Simulation summary

According to SevenNet-0 (machine-learned potential), Ir4NbV3 (I4/mmm) has a wavenumber of the lowest-lying optical phonon at the Brillouin zone centre (negative if imaginary) of -104.0 cm⁻¹.